Simulation summary

When gallium phosphide is calculated with PET-MAD-S 1.6 (machine-learned potential), the volume of the conventional unit cell is 161.8 Å³ and the number of formula units Z is 4. When Ag5Ca in P6/mmm is calculated with PBEsol, the cell volume (Z = 1) is 120.6 Å³. We ran revTPSS on MgIn2S4 in Imma and found that its volume of the unit cell is 625.5 Å³ and its number of formula units Z is 4. When Hg5CdTe6 in P31m is calculated with LAK, the volume of the unit cell (Z = 1) is 455.4 Å³. When Pd2NdGe2 in I4/mmm is calculated with r²SCAN, the unit-cell volume is 188.7 Å³ and the number of formula units Z is 2. When W2RuAg in Cmmm is calculated with optB88-vdW, the unit cell volume (8 atoms) is 124.1 Å³. We ran LDA on GaYN2 in P3m1 and found that its unit cell volume is 114.1 Å³, its number of atoms in the cell is 8 and its volume per atom is 14.26 Å³. When Ag3Ca3P2As in P-6 is calculated with PBEsol, the unit cell volume is 176.4 Å³, the number of formula units Z is 1 and the volume per atom is 19.60 Å³. When Cu4FeSe4 in I-42m is calculated with MACE-MPA-0 (machine-learned potential), the unit cell volume (18 atoms) is 356.5 Å³ and the volume per atom is 19.81 Å³. We ran r²SCAN+D4 on AgHgBr3 in Cmc21 and found that its unit cell volume is 596.0 Å³ and its number of atoms in the cell is 20. When rhombohedral LaGaO3 in R-3c is calculated with PBE, the cell volume V (hexagonal axes) is 365.5 Å³ and the number of formula units Z is 6. We ran PBEsol on rock-salt rubidium fluoride and found that its conventional cell volume (Z = 4) is 176.0 Å³. When cesium hydride in Pm-3m is calculated with PBEsol, the cell volume V (Z = 1) is 51.58 Å³. When La4YSi2B8 in P4/mbm is calculated with r²SCAN, the cell volume V is 487.2 Å³ and the number of formula units Z is 2. When V4Ni5ZnO16 in C2/m is calculated with MACE-MPA-0 (machine-learned potential), the cell volume V is 588.1 Å³, the number of formula units Z is 2 and the volume per atom is 11.31 Å³. We ran r²SCAN+rVV10 on Ga4GeSb2Se in I-42m and found that its cell volume V is 415.7 Å³, its number of atoms in the cell is 16 and its volume per atom is 25.98 Å³.